DFT results

Cu2Sb2Se5 (space group P-3m1)
functional: PBE+D3(BJ)
volume of the conventional unit cell (Z = 1): 191.5 Å³

CaPt₂BP (space group No. 107)
functional: DFT-HSE06
volume of the unit cell (10 atoms): 147.3 Å³
volume per atom: 14.73 Å³

Sr₂SbH (space group No. 123)
functional: r2SCAN+rVV10
cell volume (4 atoms): 119.3 Å³
volume per atom: 29.82 Å³

Al₃B₂N₄P (space group No. 44)
functional: DFT-r2SCAN
unit cell volume: 193.5 Å³
number of formula units Z: 2

Zr₂Si₃C₂Ge₃ (space group No. 160)
functional: DFT-r2SCAN
conventional cell volume (hexagonal axes): 536.9 Å³
number of formula units Z: 3
volume per atom: 17.90 Å³

PdSc₂O₄ (space group No. 130)
functional: DFT-r2SCAN
unit cell volume: 324.5 Å³
number of formula units Z: 4

Li₄SiGeS₆ (space group No. 8)
functional: N12
conventional cell volume: 459.8 Å³
number of atoms in the cell: 24
volume per atom: 19.16 Å³

RbAuSe (space group No. 63)
functional: DFT-PBEsol
volume of the unit cell: 383.7 Å³
number of atoms in the cell: 12

YSc₇In₄N₁₂ (space group No. 107)
functional: DFT-PBEsol
volume of the unit cell: 572.8 Å³
number of formula units Z: 2

Mg₂La₂Ag₂Si₃Ge (space group No. 5)
functional: DFT (LDA)
cell volume: 394.3 Å³
number of formula units Z: 2
volume per atom: 19.72 Å³

Li₂SrPbAs₂ (space group No. 164)
functional: DFT-HSE06
cell volume (Z = 1): 136.4 Å³

CaZnSn (space group P63/mmc)
functional: rev-vdW-DF2
cell volume V (6 atoms): 145.0 Å³

half-Heusler VRuSb
functional: r2SCAN+SOC
volume of the conventional unit cell (Z = 4): 216.8 Å³
volume per atom: 18.07 Å³

monoclinic ZrO₂
functional: PET-OMAD-S (machine-learned potential)
unit cell volume: 139.3 Å³
number of formula units Z: 4
volume per atom: 11.61 Å³

Ge₃Sn₃N₈ (space group No. 146)
functional: DFT-PBEsol
conventional cell volume (hexagonal axes): 552.8 Å³
number of formula units Z: 3

Cd3ZnS3Te (space group P3m1)
functional: DFT-HSE06
unit cell volume: 210.4 Å³
number of formula units Z: 1
volume per atom: 26.30 Å³

super-tetragonal BiFeO₃
functional: rev-vdW-DF2
unit cell volume: 65.54 Å³
number of formula units Z: 1

MnVSiO4 (space group Imma)
functional: r2SCAN+U
unit cell volume: 286.2 Å³
number of formula units Z: 4

rock salt MgO
functional: DFT-PBE
volume of the conventional unit cell (Z = 4): 77.08 Å³

Hf₂CrCN₂ (space group No. 107)
functional: PET-OMat-S (machine-learned potential)
cell volume: 135.2 Å³
number of atoms in the cell: 12

SiGe (space group P63/mmc)
functional: PET-OMAD-S (machine-learned potential)
unit-cell volume: 70.34 Å³
number of formula units Z: 2

C₂₄H₁₄N₂O₂Te₂ (space group No. 14)
functional: rVV10
unit-cell volume: 940.1 Å³
number of atoms in the cell: 88

MgZnO₂ (space group No. 160)
functional: PET-OMat-S (machine-learned potential)
volume of the unit cell (hexagonal axes): 147.8 Å³
number of formula units Z: 3
volume per atom: 12.31 Å³

CaSi₂ (space group No. 141)
functional: DFT-r2SCAN
conventional cell volume (Z = 4): 246.0 Å³
volume per atom: 20.50 Å³

Cu₃AsS₄ (space group No. 121)
functional: MACE-MPA-0 (machine-learned potential)
conventional cell volume: 297.1 Å³
number of atoms in the cell: 16

Rh4AsP (space group R-3m)
functional: DFT-r2SCAN
conventional cell volume (hexagonal axes, 18 atoms): 263.5 Å³

LaOsAl₄ (space group No. 51)
functional: DFT-r2SCAN
cell volume V (12 atoms): 232.7 Å³
volume per atom: 19.39 Å³

ordered Sn₀.₆₂₅Si₀.₃₇₅ (space group No. 160)
functional: GFN1-xTB (tight binding)
unit cell volume (hexagonal axes): 696.4 Å³
number of atoms in the cell: 24

Na₂Sn (space group No. 63)
functional: DFT-r2SCAN
volume of the conventional unit cell (Z = 4): 319.2 Å³
volume per atom: 26.60 Å³

Li₃BaMg (space group No. 5)
functional: DFT-r2SCAN
unit cell volume: 908.7 Å³
number of atoms in the cell: 30

V₂Ir₇ (space group No. 65)
functional: DFT-PBE
volume of the conventional unit cell: 509.0 Å³
number of atoms in the cell: 36

RbAgCl₂ (space group No. 129)
functional: r2SCAN+rVV10
unit cell volume: 230.6 Å³
number of atoms in the cell: 8
volume per atom: 28.82 Å³